DFT results

## KMnScF6 [P-31c, #163]
r2SCAN+U results
magnetization: 0.39 T